## tetragonal Li2MgSiO4 (I-4, No. 82)
DFT (r2SCAN) results
volume of the conventional unit cell: 164.2 Å³
number of formula units Z: 2

## orthorhombic Rh2Si (Pnma, No. 62)
MACE-MPA-0 (machine-learned potential) results
volume of the conventional unit cell: 160.5 Å³
number of formula units Z: 4

## orthorhombic CaPbCu2As2F2 (Imma, No. 74)
DFT (r2SCAN) results
volume of the conventional unit cell (32 atoms): 559.6 Å³

## orthorhombic Pb3GeS4 (Amm2, No. 38)
DFT (r2SCAN) results
volume of the conventional unit cell: 400.8 Å³
number of formula units Z: 2

## rocksalt AgCl
DFT (PBE) results
volume of the conventional unit cell: 176.1 Å³
number of formula units Z: 4
volume per atom: 22.01 Å³

## hexagonal Zr3Sn (P63/mmc, No. 194)
DFT (PBEsol) results
volume of the conventional unit cell (Z = 2): 172.2 Å³
volume per atom: 21.52 Å³

## orthorhombic Mg5Au3 (Cmmm, No. 65)
DFT (r2SCAN) results
volume of the conventional unit cell: 291.2 Å³
number of formula units Z: 2

## monoclinic MnGaB (C2/m, No. 12)
HSE12s results
volume of the conventional unit cell: 121.9 Å³
number of atoms in the cell: 12